First-principles data

formula & space group & method & result \\
\hline
Ca$_{2}$CoO$_{6}$Sb & P2$_{1}$/c & r2SCAN+U & closest Co–O contact distance 1.97 Å; closest Sb–O contact distance 1.97 Å; closest Ca–O contact distance 2.31 Å \\
AlNi$_{15}$Ti$_{4}$ & P4/mmm & r2SCAN meta-GGA & closest Ni–Al contact distance 2.49 Å; distance between nearest nickel atoms 2.49 Å; closest Ti–Ni contact distance 2.49 Å \\
Au$_{3}$Bi$_{3}$Sn & R-3 & r2SCAN+rVV10 & closest Au–Bi contact distance 2.81 Å; closest Au–Sn contact distance 2.85 Å \\
FO$_{7}$Sb$_{5}$ & C2/m & r2SCAN+rVV10 & closest Sb–O contact distance 1.95 Å; closest Sb–F contact distance 2.11 Å \\
BrNiTe$_{2}$ & R-3m & r2SCAN meta-GGA & closest Ni–Te contact distance 2.56 Å; closest Te–Br contact distance 3.34 Å \\
Au$_{8}$Mn$_{2}$Zn & C2/m & r2SCAN meta-GGA & closest Mn–Au contact distance 2.78 Å; closest Au–Zn contact distance 2.80 Å \\
RbSmTe$_{2}$ & R-3m & r2SCAN+rVV10 & closest Sm–Te contact distance 3.15 Å; closest Rb–Te contact distance 3.62 Å \\
As$_{4}$Ba$_{2}$Ga$_{2}$In & C2/m & r2SCAN+rVV10 & closest Ga–As contact distance 2.44 Å; closest In–As contact distance 2.86 Å; closest Ba–As contact distance 3.34 Å \\
orthorhombic CsFeO$_{2}$ & - & r2SCAN+U & closest Fe–O contact distance 1.87 Å; closest Cs–O contact distance 3.07 Å \\
AuZn$_{2}$ & Cmcm & r2SCAN meta-GGA & distance between nearest zinc atoms 2.69 Å; closest Au–Zn contact distance 2.71 Å \\
P$_{2}$Pd$_{3}$Y & C2/m & r2SCAN meta-GGA & closest Pd–P contact distance 2.27 Å; closest Y–P contact distance 2.95 Å \\
Sr2NiV11O22 & Pm & r2SCAN+U & closest V–O contact distance 1.75 Å; closest Ni–O contact distance 1.89 Å; closest Sr–O contact distance 2.69 Å \\
beta-AlLi & - & r2SCAN meta-GGA & closest Li–Al contact distance 2.75 Å; distance between nearest lithium atoms 2.75 Å \\
AlCa$_{6}$Cu$_{2}$ & Immm & r2SCAN meta-GGA & distance between nearest copper atoms 2.44 Å; closest Ca–Cu contact distance 3.00 Å; closest Ca–Al contact distance 3.23 Å \\
BiGaO$_{6}$Se & P-31c & r2SCAN meta-GGA & closest Se–O contact distance 1.81 Å; closest Ga–O contact distance 1.97 Å; closest Bi–O contact distance 2.38 Å \\
C$_{13}$H$_{11}$ClO$_{4}$ & P-1 & r2SCAN+rVV10 & closest C–H contact distance 1.08 Å; closest C–O contact distance 1.20 Å; distance between nearest carbon atoms 1.36 Å; closest C–Cl contact distance 1.84 Å \\
LaPd$_{4}$Sr & F-43m & r2SCAN meta-GGA & distance between nearest palladium atoms 2.77 Å; closest La–Pd contact distance 3.25 Å; closest Sr–Pd contact distance 3.25 Å \\
LaPd$_{2}$Sb$_{2}$ & P4/nmm & r2SCAN meta-GGA & closest Pd–Sb contact distance 2.61 Å; closest La–Pd contact distance 3.45 Å \\
Cr$_{4}$GaNb & F-43m & r2SCAN meta-GGA & distance between nearest chromium atoms 2.38 Å; closest Cr–Ga contact distance 2.81 Å; closest Nb–Cr contact distance 2.82 Å \\
CsGdS4 & P4/nbm & r2SCAN+rVV10 & distance between nearest sulfur atoms 2.10 Å; closest Gd–S contact distance 2.87 Å; closest Cs–S contact distance 3.57 Å \\
Ag$_{2}$CuY$_{8}$ & Cm & r2SCAN meta-GGA & closest Y–Cu contact distance 2.68 Å; closest Y–Ag contact distance 2.94 Å \\
Ag$_{2}$Ba$_{8}$PdRh & P2/m & r2SCAN meta-GGA & closest Ba–Rh contact distance 3.04 Å; closest Ba–Pd contact distance 3.16 Å; closest Ba–Ag contact distance 3.34 Å \\
Cu$_{3}$Ni$_{2}$O$_{6}$Rh & C2/m & r2SCAN+U & closest Cu–O contact distance 1.80 Å; closest Rh–O contact distance 2.00 Å; closest Ni–O contact distance 2.03 Å \\
CrO$_{4}$Sn & P2$_{1}$/c & r2SCAN+U & closest Cr–O contact distance 1.90 Å; closest Sn–O contact distance 2.02 Å \\
As$_{2}$PtS$_{6}$Tl$_{2}$ & P-3 & r2SCAN+rVV10 & closest As–S contact distance 2.26 Å; closest Pt–S contact distance 2.39 Å; closest Tl–As contact distance 3.15 Å \\
SiZnZr$_{2}$ & Amm2 & r2SCAN meta-GGA & closest Zn–Si contact distance 2.44 Å; closest Zr–Si contact distance 2.78 Å; closest Zr–Zn contact distance 2.79 Å \\
Bi$_{3}$Pt$_{2}$Te & P-3m1 & r2SCAN+rVV10 & closest Pt–Te contact distance 2.65 Å; closest Pt–Bi contact distance 2.74 Å \\
Br$_{4}$Cs$_{2}$I$_{2}$Th & I4/mmm & r2SCAN+rVV10 & closest Th–Br contact distance 2.82 Å; closest Th–I contact distance 3.07 Å; closest Cs–I contact distance 4.01 Å \\
C$_{15}$H$_{18}$F$_{2}$O$_{4}$ & P2$_{1}$ & r2SCAN+rVV10 & closest H–O contact distance 0.98 Å; closest C–H contact distance 1.08 Å; closest C–F contact distance 1.37 Å; distance between nearest carbon atoms 1.39 Å; closest C–O contact distance 1.39 Å \\
GaLa$_{2}$Zn & P4/mmm & r2SCAN meta-GGA & closest La–Ga contact distance 3.26 Å; closest La–Zn contact distance 3.26 Å \\
Li2CeMnS4 & Imma & r2SCAN meta-GGA & closest Li–S contact distance 2.60 Å; closest Mn–S contact distance 2.61 Å; closest Ce–S contact distance 2.67 Å \\
In$_{4}$Sc$_{5}$ & P6$_{3}$/mcm & r2SCAN meta-GGA & closest Sc–In contact distance 2.94 Å; distance between nearest scandium atoms 3.13 Å \\